When monoclinic K2Sn2S5 (C2/c) is calculated with r²SCAN+rVV10 and r²SCAN, the Fröhlich coupling constant α for electrons is 1.66, the e⁻ polaron binding energy is 49 meV, the Frohlich coupling strength for holes is 3.03, the h⁺ polaron binding energy is 91 meV, the hole-polaron mass m_pol is 3.2 m_0 and the ⟨ħω_LO⟩ is 29 meV. We ran r²SCAN on tetragonal HfTiNb2Ge2 (I4mm) and found that its average DOS within approximately ±0.2 eV of the Fermi level is 0.486 states/eV per atom.